DFT results

[DFT-r2SCAN] YMgCu10 in #47: density of states at the Fermi level = 0.38 per eV per atom
[DFT-r2SCAN] Pm(SeO3)F in #11: effective mass of electrons = 2.10 m0
[r2SCAN+U] Cs2KMn3F12 in #15: stiffness coefficient c44 = 15.8 GPa, stiffness coefficient c55 = 14.4 GPa, stiffness coefficient c66 = 20.8 GPa, stiffness coefficient c15 = 1.3 GPa, stiffness coefficient c25 = 2.3 GPa, stiffness coefficient c35 = -0.6 GPa
[DFT-r2SCAN] Li2CaUSe4 in P2/m: largest local spin moment inside an integration sphere = 2.00 μB
[DFT-r2SCAN] NaLa(SO4)2·H2O in P3121 (remark: has imaginary modes): electronic part of the relative permittivity (ε_el) = 2.55, refraction index = 1.60, n_max − n_min = 0.048, reflectance in the transparent region below the gap = 0.053, α_e = 15.2 Å³ per formula unit, highest polar longitudinal optical phonon frequency = 3783 cm^-1; vs measured: refractive index = 1.586 (single crystal, at 589 nm, along c)
[DFT-r2SCAN] Pt6In2H in #225: principal component of the electric field gradient at the indium site = 0.00 ×10²¹ V/m², principal component of the electric field gradient at the hydrogen site = 0.00 ×10²¹ V/m²
[DFT-HSE06] K2LiVCl6 in #225: largest unsigned sphere-projected magnetic moment among vanadium sites = 1.75 μB
[derived from the RPA on the spins' coupling (on r2SCAN+U's orbitals)] MgCo4(TeO3)4Cl2 in C2/c (remark: too small to rank the orders): ΔE_RPA = E(FM) − E(lowest antiparallel order) = 3.7 meV per magnetic atom